amorphous Ta93Si7 oxide / r²SCAN+rVV10 (remark: a learned potential made the glass) / dens. 7.03 g/cm³
TlSnF6 (R-3) / r²SCAN / mass per unit volume 5.59 g/cm³ / energy above the lowest-energy combination of other phases 75 meV atom⁻¹ / atomization energy per atom 3.70 eV per atom / DOS(E_F) 0.06 per eV per atom
magnesium dititanate (MgTi₂O₅) (C2/c, monoclinic) / r²SCAN+U / mass per unit volume 3.93 g/cm³ / energy above the lowest-energy combination of other phases 22 meV atom⁻¹; vs measured: MgTi2O5 (Cmcm): density 3.66 g/cm³
a-Ti₂₃Al₁₂.₄O₆₄.₆ / r²SCAN+rVV10 (remark: a learned potential made the glass) / mass density ρ_m 3.665 g/cm³ / tensile modulus 138.442 GPa / mean cationic coordination number ⟨CN⟩ 5.251 / average bond length 1.899 Å / ΔE_form -3.266 eV per atom
KBaHgSb (P4₂/mmc, tetragonal) / r²SCAN / mass per unit volume 5.737 g/cm³ / avg. NN distance r_NN 3.606 Å
Y₇Ru₂Bi₂ (Imm2, orthorhombic) / r²SCAN / mass per unit volume 6.81 g/cm³
rhombohedral arsenic tritelluride / optB86b-vdW / mass per unit volume 6.29 g/cm³ / energy above the lowest-energy combination of other phases -5 meV atom⁻¹; vs measured: As2Te3 (C2/m): density 6 g/cm³ (300 K)
Y₃ScP₄ (R3̄m, rhombohedral) / r²SCAN / mass per unit volume 4.13 g/cm³ / energy above the lowest-energy combination of other phases 16 meV atom⁻¹ / atomization energy per atom 5.55 eV per atom / DOS(E_F) 0.08 per eV per atom
NbMnAuSnSi (Pm, monoclinic) / r²SCAN / mass per unit volume 9.22 g/cm³ / energy above the lowest-energy combination of other phases 180 meV atom⁻¹ / atomization energy per atom 4.44 eV per atom / DOS(E_F) 0.44 per eV per atom
La8GeAs5 (I-4) / r²SCAN+rVV10 / mass per unit volume 6.65 g/cm³ / energy above the lowest-energy combination of other phases 19 meV atom⁻¹ / atomization energy per atom 5.25 eV per atom / DOS(E_F) 1.04 per eV per atom
a-Ti₂₄.₈Ta₄.₈Zn₄.₄O₆₆ / r²SCAN+rVV10 (remark: a learned potential made the glass) / dens. 4.83 g/cm³
V₃GaB₈ (P6/mmm, hexagonal) / r²SCAN / mass per unit volume 5.09 g/cm³ / atomization energy per atom 5.99 eV per atom / DOS(E_F) 0.338 per eV per atom
a-HZO (Hf:Zr = 92:8) / r²SCAN+rVV10 (remark: a learned potential made the glass) / mass density ρ_m 9.168 g/cm³ / tensile modulus 144.520 GPa / mean cationic coordination number ⟨CN⟩ 6.420 / average bond length 2.104 Å / ΔE_form -3.718 eV per atom
FeOs4AlB2 (P-6m2) / r²SCAN / mass per unit volume 14.92 g/cm³ / energy above the lowest-energy combination of other phases 165 meV atom⁻¹ / atomization energy per atom 6.74 eV per atom / DOS(E_F) 0.51 per eV per atom
Bi₂Ge₃O₉ (P6₃/m, hexagonal) / r²SCAN+rVV10 / mass per unit volume 6.31 g/cm³ / energy above the lowest-energy combination of other phases 36 meV atom⁻¹ / atomization energy per atom 4.76 eV per atom
BaIn2Sb4 (Pnma) / r²SCAN+rVV10 / mass per unit volume 6.22 g/cm³ / energy above the lowest-energy combination of other phases 1 meV atom⁻¹ / atomization energy per atom 3.17 eV per atom; vs measured: density 6.327 g/cm³ (orthorhombic, calculated from lattice parameters)
a-Si₂₃.₉Al₇.₄Y₃.₉O₆₄.₈ / r²SCAN+rVV10 (remark: a learned potential made the glass) / dens. 2.71 g/cm³
a-Ti₂₇Ba₉.₅O₆₃.₅ / r²SCAN+rVV10 (remark: a learned potential made the glass) / mass density ρ_m 4.422 g/cm³ / tensile modulus 89.3 GPa / mean cationic coordination number ⟨CN⟩ 6.26 / average bond length 2.255 Å / ΔE_form -3.37 eV per atom
Cs2Cd3Te4 (Ibam) / r²SCAN+rVV10 / mass per unit volume 5.42 g/cm³ / energy above the lowest-energy combination of other phases -35 meV atom⁻¹ / atomization energy per atom 2.60 eV per atom; vs measured: Cs2Cd3Te4 (phase not stated): density 5.54 g/cm³
InAsTe (Pnma, orthorhombic) / rev-vdW-DF2 / mass per unit volume 5.81 g/cm³ / energy above the lowest-energy combination of other phases 54 meV atom⁻¹; vs measured: InAsTe (cubic): density 6.1 g/cm³ (calculated from lattice parameter, X-ray diffraction)
Bi₂FeGaO₆ (R3, rhombohedral) / r²SCAN+U / mass per unit volume 8.58 g/cm³ / energy above the lowest-energy combination of other phases 36 meV atom⁻¹
Sc₂Ti₃O₉ (Cc, monoclinic) / r²SCAN / mass per unit volume 4.09 g/cm³ / atomization energy per atom 6.90 eV per atom
Sc₂SeS₂ (Fddd, orthorhombic) / r²SCAN+rVV10 / mass per unit volume 3.52 g/cm³ / energy above the lowest-energy combination of other phases 1 meV atom⁻¹ / atomization energy per atom 5.59 eV per atom
CaTa2Ru3 (P-3m1) / r²SCAN / mass per unit volume 11.89 g/cm³ / energy above the lowest-energy combination of other phases 125 meV atom⁻¹ / atomization energy per atom 6.37 eV per atom / DOS(E_F) 0.22 per eV per atom
ordered Mg₀.₅Cd₀.₅Te (P2/m, monoclinic) / r²SCAN / mass per unit volume 4.62 g/cm³ / atomization energy per atom 2.60 eV per atom
Ba2ZnGa (R3m) / r²SCAN+rVV10 / mass per unit volume 4.40 g/cm³
iron-nickel-boron metallic glass (56 at.% Fe, 27 at.% Ni and 17 at.% B) / r²SCAN (remark: a learned potential made the glass) / dens. 7.71 g/cm³
a-Hf₂₁.₂Y₁₉.₆O₃₃.₇N₂₅.₄ / r²SCAN+rVV10 (remark: a learned potential made the glass) / mass density ρ_m 7.583 g/cm³ / tensile modulus 133.063 GPa / mean cationic coordination number ⟨CN⟩ 5.805 / average bond length 2.228 Å / ΔE_form -2.878 eV per atom
Hg₃I₂ (Fdd2, orthorhombic) / r²SCAN+D4 / mass per unit volume 7.54 g/cm³ / energy above the lowest-energy combination of other phases 48 meV atom⁻¹
Co₈Cu (I4/mmm, tetragonal) / r²SCAN / mass per unit volume 9.06 g/cm³ / atomization energy per atom 4.58 eV per atom / DOS(E_F) 0.62 per eV per atom
LaMg₂MnGaP₄ (Cm, monoclinic) / r²SCAN+rVV10 / mass per unit volume 3.84 g/cm³ / energy above the lowest-energy combination of other phases 59 meV atom⁻¹ / atomization energy per atom 4.04 eV per atom / DOS(E_F) 0.07 per eV per atom
NbNi₃Si₂ (C2/m, monoclinic) / r²SCAN / mass per unit volume 7.263 g/cm³ / avg. NN distance r_NN 2.293 Å / a 14.79 Å / unit-cell edge length b 3.600 Å / c 8.817 Å / cell angle beta (conventional cell) 108.1 degrees